HgI$_6$K$_2$Pa in R3 by r2SCAN+rVV10 → E$_{hull}$ 96 meV/atom, cohesive energy 3.01 eV/atom, crystallographic density D$_x$ 4.37 g/cm3, ΔE$_f$ with SOC -1.170 eV/atom
CuMgPtO$_{4}$ in Imma, orthorhombic by r2SCAN+U → E$_{hull}$ 30 meV/atom, crystallographic density D$_x$ 7.34 g/cm3, ΔE$_f$ with SOC -1.428 eV/atom
manganese dibromide in P-3m1 by r2SCAN+U+rVV10 → E$_{hull}$ 0.0 meV/atom, crystallographic density D$_x$ 4.42 g/cm3 [experimental value: density = 4.38 g/cm³ (hexagonal)]
ClIMg in P2$_1$/m by r2SCAN+rVV10 → E$_{hull}$ 30 meV/atom, cohesive energy 3.22 eV/atom, crystallographic density D$_x$ 3.51 g/cm3, ΔE$_f$ with SOC -1.686 eV/atom